Q: What does r2SCAN give for YIrSi2 (space group Cmcm)?
A: The DOS at the Fermi level (SOC included) is 0.41 per eV per atom and the SOC-corrected cohesive energy is 5.94 eV per atom.

Task: estimate the SevenNet-0 (machine-learned potential) result for CaNi3 (space group R-3m) (remark: without LO-TO splitting).
Answer: highest Γ-point phonon frequency 252 cm⁻¹